{"formula": "Tb12Os5C15", "sg": "P-62m, No. 189", "xc": "r²SCAN", "Tb 5d PDOS at EF (states/eV/Tb atom)": 0.63, "Os 5d PDOS at EF (states/eV/Os atom)": 0.92, "C 2p PDOS at EF (states/eV/C atom)": 0.20}
{"formula": "In3Te4", "sg": "R-3m, No. 166", "xc": "r2SCAN+rVV10", "In 5s PDOS at EF (states/eV/In atom)": 0.13, "In 5p PDOS at EF (states/eV/In atom)": 0.092, "Te 5s PDOS at EF (states/eV/Te atom)": 0.007, "Te 5p PDOS at EF (states/eV/Te atom)": 0.13}
{"formula": "Sc2Fe9Al8", "sg": "R-3m", "xc": "r²SCAN", "Sc 3d PDOS at EF (states/eV/Sc atom)": 0.31, "Fe 3d PDOS at EF (states/eV/Fe atom)": 0.64, "Al 3p PDOS at EF (states/eV/Al atom)": 0.19}
{"formula": "Ta8VGa2", "sg": "C2/m, No. 12", "xc": "r²SCAN", "Ta 5d PDOS at EF (states/eV/Ta atom)": 0.78, "V 3d PDOS at EF (states/eV/V atom)": 0.96, "Ga 4s PDOS at EF (states/eV/Ga atom)": 0.054, "Ga 4p PDOS at EF (states/eV/Ga atom)": 0.34}